{"formula": "Ta2Nb3Fe", "sg": "Cmmm", "xc": "r²SCAN", "atomic volume [Å³ per atom]": 17}
{"formula": "YRuAsO", "sg": "P4/nmm", "xc": "r²SCAN", "bare intraband plasma frequency ħω_p [eV]": 2.80, "minimum unscreened plasma energy over polarizations [eV]": 0.40, "energy of the lowest-lying plasmon [eV]": 16.66, "solar absorptance of an opaque sample [%]": 60, "visible light transmittance of a 10 nm film [%]": 25, "spectral width of the hyperbolic regime [eV]": 0.34}
{"formula": "AuN2Te", "sg": "P-1, No. 2", "case": "p-type transport", "xc": "HSE06 + spin-orbit coupling", "Seebeck coefficient (1e+18 cm⁻³ doping, 300 K) [μV K⁻¹]": 532, "Seebeck coefficient (1e+19 cm⁻³ doping, 300 K) [μV K⁻¹]": 334, "Seebeck coefficient (1e+20 cm⁻³ doping, 300 K) [μV K⁻¹]": 140, "Seebeck coefficient (1e+21 cm⁻³ doping, 300 K) [μV K⁻¹]": 21}
{"formula": "Ra2YOsO6", "sg": "Fm-3m", "xc": "r²SCAN", "EFG Vzz (Ra) [×10²¹ V/m²]": 0.49, "Ra quadrupolar asymmetry parameter ηQ": 0.00, "EFG Vzz (Y) [×10²¹ V/m²]": -0.27, "Y quadrupolar asymmetry parameter ηQ": 0.00, "EFG Vzz (Os) [×10²¹ V/m²]": 0.00, "EFG Vzz (O) [×10²¹ V/m²]": 5.68}